First-principles data

Compound & Space group & Theory & Elastic tensor component C$_{11}$ [GPa] & Elastic tensor component C$_{12}$ [GPa] & Elastic tensor component C$_{13}$ [GPa] & Elastic tensor component C$_{33}$ [GPa] & Elastic tensor component C$_{44}$ [GPa] & Elastic tensor component C$_{66}$ [GPa] \\
\hline
Ta5Mo4Pt & P4/mmm & DFT-r2SCAN & 392 & 183 & 157 & 415 & 62.7 & 64.7 \\